Calculated properties

SbSe (C2/m, monoclinic) by r²SCAN+rVV10 → elastic constant (C11) 39.5 GPa, elastic constant (C12) 17.5 GPa, elastic constant (C13) 9.5 GPa, elastic constant (C22) 82.1 GPa, elastic constant (C23) 27.2 GPa, elastic constant (C33) 29.0 GPa
V3Mo2Rh intermetallic (P4/mmm, tetragonal) by r2SCAN meta-GGA → elastic constant (C11) 398 GPa, elastic constant (C12) 180 GPa, elastic constant (C13) 143 GPa, elastic constant (C33) 423 GPa, elastic constant (C44) 44.6 GPa, elastic constant (C66) 62.1 GPa
Sr2Pd6As (C2/m) by r2SCAN meta-GGA → elastic constant (C11) 140 GPa, elastic constant (C12) 69.6 GPa, elastic constant (C13) 88.6 GPa, elastic constant (C22) 156 GPa, elastic constant (C23) 81.4 GPa, elastic constant (C33) 138 GPa
niobium gallium carbide (Nb3GaC2) (P63/mmc, hexagonal) by r2SCAN meta-GGA → elastic constant (C11) 407 GPa, elastic constant (C12) 112 GPa, elastic constant (C13) 147 GPa, elastic constant (C33) 346 GPa, elastic constant (C44) 153 GPa